Computed values

- ZnAlAsSe (space group R3m): r2SCAN volume of the unit cell (hexagonal axes) 273.5 Å³, number of atoms in the cell 12